Computed values

Compound, Symmetry, Functional, "Electrons per atom (filled shells, Co 3d)", "Band centre from the valence band top (filled shells, Co 3d) [eV]", "Electrons per atom (filled shells, O 2p)", "Band centre from the valence band top (filled shells, O 2p) [eV]"
Co2O3, Pbca, r²SCAN+U, 7.2, -1.98, 5.0, -3.66